Computed values

- tetragonal La2O2Se (I4/mmm, No. 139): r2SCAN shifted to the HSE06 gap direct-transition absorption onset at α = 1 × 10⁴ cm⁻¹ 3.57 eV, calculated optical absorption onset relative to E_g 0.12 eV, direct-transition absorption onset at α = 10 × 10⁴ cm⁻¹ 3.81 eV, α_direct at λ = 589 nm 0.00 per μm, ideal PCE at 0.5 μm absorber thickness (direct transitions only) 0.9 %